Calculated properties

## Ga8 Mg1 in #139
r²SCAN results
L* (CIELAB colour): 97
a*: 0.00
colour coordinate b*: 0.00
C* (CIELAB color): 0.00

## amorphous Hf0.46La0.39Zr0.15O1.805
r²SCAN with HSE06's shift results
remark: a learned potential made the glass
calculated band gap energy by the Tauc method: 5.329 eV
n at 633 nm: 2.088

## Al1 La1 Mg11 in #12
r²SCAN results
formation enthalpy: -0.09 eV per atom

## K2Fe2NpO6 in Cm
r²SCAN+U results
energy above the convex hull: 109 meV per atom
ρ_calc: 5.26 g/cm³
formation energy with SOC: -2.259 eV per atom

## Bi1 Cs1 In1 Na1 in #160
BEEF-vdW results
average electron effective mass: 0.34 m_e

## CsDyO2 in R-3m, on the lattice of RbDyO2
OFR2 results
remark: doubtful: the average over energy may be far from the value at the Fermi level itself, and can even change the other way
mean density of states in a window of roughly ±0.2 eV centred on EF: 1.069 states/eV per atom

## Pt1 Rh3 in #221, neutral vacant Rh site (Va_Rh), 32-atom cell, Pt-rich
r²SCAN results
E_f: 1.38 eV

## Mn1 P2 S6 in #146
r²SCAN+rVV10 results
average on-site plus induced spin moment μs per Mn: 3 Bohr magnetons

## wurtzite AlN in #186, H–N complex (H_i–N_i)
r²SCAN results
remark: H_i–N_i(-4) may not be converged
pairing energy (positive = bound) for (H_i-N_i) (q = -4) formed from H_i (q = -1) + N_i (q = -3): -0.79 eV

## ErCuW2O8 in P2/c
r²SCAN results
formation enthalpy: -2.48 eV per atom

## Al1 La2 Ru3 in #194
r²SCAN results
absorptive part of the interband relative permittivity at 3 eV: 17
absorptive part of the interband relative permittivity at 5 eV: 8.7

## Bi8 Te3(10-11) in #166, terminated by half a layer of Te over Bi, Bi, Te, Bi, Bi and Bi
r²SCAN+rVV10 results
surface energy: 0.62 J/m^2

## Fe1 Ni2 Te4 in #12
CHGNet 0.3.0 (machine-learned potential) results
lowest q = 0 optical phonon frequency ν_opt (minus sign if imaginary): 48.70 cm^-1

## moncheite (PtTe2), Sb replacing Pt (Sb_Pt), 1 in 9
LDA results
mean density of states in a window of roughly ±0.4 eV centred on EF: 0.402 states/eV per atom

## orthorhombic PtGe2 (010) contact to tetragonal Zn3P2 (001)
r²SCAN+rVV10 with HSE06 band edges results
remark: this method failed a lab check: a barrier's change between two metals on one substrate
Schottky barrier Φn: 0.98 eV
Schottky barrier Φp: 0.19 eV

## Co1 Nb2 O6 in #136
r²SCAN results
largest atomic magnetic moment: 2.56 Bohr magnetons
saturation magnetization: 0.00 T
energy advantage of parallel spin alignment over the best alternative arrangement: -5 meV per magnetic atom

## Ca1 Zn2(0 1 1) in #74, terminated by Ca over Zn
r²SCAN results
vacuum work function: 2.76 eV

## C2 Cr1 Mo1 V1 W1 in #99, on the lattice of NbMoVCrC2
LAK results
calculated electronic band gap: 0.00 eV

## Pd1 Sr1 Zn1 in #62
r²SCAN results
(ρλ)_max (worst transport axis): 21.5 ×10⁻¹⁶ Ω m²

## Cl5 Fr2 Ni1 in #123
r²SCAN+U+rVV10 shifted to the HSE06 gap results
long-wavelength refractive index: 1.86
optical dielectric constant: 3.47
n(589 nm): 1.87
birefringence Δn at long wavelengths: 0.129
optical anisotropy Δn (589 nm): 0.086
direct absorption onset at α = 1 μm⁻¹: 1.84 eV

## Zn2MoO4(Se0.5Te0.5O3) in P21, random alloy
HSE06 results
bandgap to the lowest conduction state at the zone-edge wave vector (0, 0.5, 0.5): 5.06 eV

## B2 Co2 Nb1 in #36
r²SCAN results
elastic stiffness C11: 384 GPa
elastic stiffness C12: 217 GPa
elastic stiffness C13: 222 GPa
elastic stiffness C22: 421 GPa
elastic stiffness C23: 155 GPa
elastic stiffness C33: 474 GPa

## Ca1 F4 La2 S2 in #139, electrons
HSE06+SOC results
(PF/τ)_max (300 K): 4.4 ×10¹⁰ W/(m K² s)
(PF/τ)_max (600 K): 11 ×10¹⁰ W/(m K² s)
(PF/τ)_max (900 K): 17 ×10¹⁰ W/(m K² s)

## Ba1 In2 La2 O7 in #136, self-trapped hole
r²SCAN results
self-trapping energy: 0.32 eV
energy level above the valence band maximum: 1.30 eV
lattice distortion energy: 0.98 eV
hopping barrier: 0.24 eV